Compound & Symmetry & Method & Result \\
\hline
6H-CaAlSi & P6$_3$/mmc & DFT (r2SCAN) & average on-site IFC (Ca) 64 N/m; average on-site IFC (Al) 130 N/m; average on-site IFC (Si) 131 N/m \\
monoclinic rubidium potassium thallium iodide (RbK2TlI4) & P2/m, No. 10 & r2SCAN+rVV10 & average on-site IFC (Rb) 31 N/m; average on-site IFC (K) 26 N/m; average on-site IFC (Tl) 21 N/m; average on-site IFC (I) 27 N/m \\
Rb6MgS4 & P63mc & r2SCAN+rVV10 & average on-site IFC (Rb) 34 N/m; average on-site IFC (Mg) 101 N/m; average on-site IFC (S) 65 N/m \\
ferroelectric RbH$_2$PO$_4$ & Fdd2 & DFT (r2SCAN) & average on-site IFC (Rb) 37 N/m; average on-site IFC (H) 171 N/m; average on-site IFC (P) 1045 N/m; average on-site IFC (O) 387 N/m \\
Y$_3$AgO$_6$ & P$\bar{1}$ & DFT (r2SCAN) & average on-site IFC (Ag) 389 N/m; average on-site IFC (Y) 224 N/m; average on-site IFC (O) 175 N/m \\
HgCdSe$_2$ & P3m1 & r2SCAN+rVV10 & average on-site IFC (Hg) 67 N/m; average on-site IFC (Cd) 87 N/m; average on-site IFC (Se) 113 N/m \\
Cs2NbF6 & P-3m1 & DFT (r2SCAN) & average on-site IFC (Cs) 34 N/m; average on-site IFC (Nb) 524 N/m; average on-site IFC (F) 93 N/m \\
Sr$_3$Mg$_2$Cu$_2$P$_4$ & P$\bar{3}$m1 & DFT (r2SCAN) & average on-site IFC (Sr) 80 N/m; average on-site IFC (Mg) 108 N/m; average on-site IFC (Cu) 67 N/m; average on-site IFC (P) 114 N/m \\